| formula | symmetry | system | functional | remark | total magnetic moment per atom [Bohr magnetons per atom] | experiment |
|---|---|---|---|---|---|---|
| AlCo2FeC | P4/mmm, No. 123 | (100) biaxial strain, ε = -1% | LDA | - | 0.07 | - |
| Pt9VHf2 | P4/mmm, No. 123 | - | r²SCAN | - | 0.14 | - |
| Zn3CoTi4 | P4/mmm, No. 123 | - | r²SCAN | - | 0.00 | - |
| Cu2MnIn | Fm-3m | - | revTPSS | - | 0.94 | saturation moment per atom = 0.988 μB (L2_1) |
| SrBi2Ta2O9 | I4/mmm | - | HSE06 | - | 0.00 | - |
| C10H11Br2CuNO5S | P-1, No. 2 | - | r2SCAN+rVV10 | - | 0.03 | - |
| AmZnCsTe3 | Cmcm, No. 63 | - | r2SCAN+rVV10 | - | 0.00 | - |
| Ba4P | Cm, No. 8 | - | r2SCAN+rVV10 | - | 0.12 | - |
| KCuRhF6 | Imma | - | r²SCAN | - | 0.00 | - |
| cubic VC | - | - | r²SCAN | - | 0.00 | - |
| Fe4Ni5 | I4/mmm | - | r2SCAN+rVV10 | - | 1.71 | - |
| UAgSmO5 | P2_1/c, No. 14 | - | r2SCAN+rVV10 | 4f moments left out | 0.00 | - |
| In4GeBi4 | I4/m, No. 87 | - | r2SCAN+rVV10 | - | 0.00 | - |
| CoPt2Mo | Cmcm, No. 63 | - | LDA | - | 0.13 | - |
| Ni13Mg2Ca3 | R-3m, No. 166 | - | r2SCAN+rVV10 | - | 0.26 | - |
| PaHgK2I6 | R3, No. 146 | - | r2SCAN+rVV10 | - | 0.10 | - |